Computed values

manganese rhodium selenide (MnRh2Se4) in Fd-3m by r2SCAN+rVV10 → formation energy -0.62 eV/atom